First-principles data

## calcite-type FeBO₃
r²SCAN+D4 results
remark: the highest of several in any direction; with HSE06's ε∞
LO phonon at Γ: 1393 cm⁻¹